Calculated properties

1. Sb4As2TeS3 (space group Cm, no. 8): rev-vdW-DF2 near-Fermi-level density of states (DOS, window half-width ≈ 0.2 eV) 0.028 states/eV per atom
2. Zr2CoNiSi2 (space group C2/m, no. 12), +0.75% strain applied along the [100] axis: optB86b-vdW near-Fermi-level density of states (DOS, window half-width ≈ 0.2 eV) 0.621 states/eV per atom